{"formula": "Zn2Ga2Te3Cl4", "sg": "P1", "xc": "r²SCAN+rVV10", "unit cell volume (11 atoms) [Å³]": 319.6}
{"formula": "CaPbO2S", "sg": "P4mm", "xc": "rMS-RPBEl", "unit cell volume [Å³]": 97.96, "number of formula units Z": 1}
{"formula": "In2Ga3AlSb6", "sg": "P3m1", "xc": "PET-OMAD-S+D3(BJ) (machine-learned potential)", "unit cell volume [Å³]": 354.4, "number of atoms in the cell": 12, "volume per atom [Å³]": 29.54}
{"formula": "HfTiSi2", "sg": "Pmn21", "xc": "PBEsol", "unit cell volume [Å³]": 125.5, "number of formula units Z": 2}
{"formula": "TaAgCuAl", "sg": "P4mm", "xc": "r2SCAN", "unit cell volume (4 atoms) [Å³]": 60.70, "volume per atom [Å³]": 15.18}
{"formula": "RbBeGaBr4", "sg": "P21/m", "xc": "r²SCAN+rVV10", "unit cell volume (14 atoms) [Å³]": 408.9, "volume per atom [Å³]": 29.21}
{"formula": "Sn3Pb3STe5", "sg": "Cm", "xc": "PET-OMat-S (machine-learned potential)", "unit cell volume (Z = 2) [Å³]": 801.8}
{"formula": "Sn3Se4S2", "sg": "Cm", "xc": "rev-vdW-DF2", "unit cell volume (36 atoms) [Å³]": 905.3}
{"formula": "BaMgPd2O6", "sg": "P-31m", "xc": "r2SCAN", "unit cell volume (Z = 1) [Å³]": 146.0}
{"formula": "NbMoS4", "sg": "P-3m1", "xc": "PBE+D3(BJ)", "unit cell volume (Z = 2) [Å³]": 215.2, "volume per atom [Å³]": 17.94}
{"formula": "Ge2Se3", "sg": "P-3m1", "xc": "rev-vdW-DF2", "unit cell volume [Å³]": 111.4, "number of formula units Z": 1, "volume per atom [Å³]": 22.28}
{"formula": "CuAlS2", "sg": "Pna21", "xc": "r²SCAN+rVV10", "unit cell volume (Z = 4) [Å³]": 290.9}
{"formula": "K2GaBiO4", "sg": "P2/m", "xc": "r²SCAN+rVV10", "unit cell volume (Z = 1) [Å³]": 117.2, "volume per atom [Å³]": 14.65}
{"formula": "Al4CN2O", "sg": "I-42m", "xc": "r2SCAN", "unit cell volume (16 atoms) [Å³]": 172.4, "volume per atom [Å³]": 10.77}
{"formula": "RbNaTl2BrCl3", "sg": "Pm", "xc": "PET-OMAD-S (machine-learned potential)", "unit cell volume [Å³]": 251.1, "number of formula units Z": 1}
{"formula": "CeNiSb", "sg": "F-43m", "xc": "r2SCAN", "unit cell volume [Å³]": 275.5, "number of formula units Z": 4}